{"compound": "triclinic C22H18CuEr2N2O18", "space_group": "P-1", "method": "r²SCAN+rVV10", "Curie–Weiss temperature excluding 4f moments [K]": -0.29}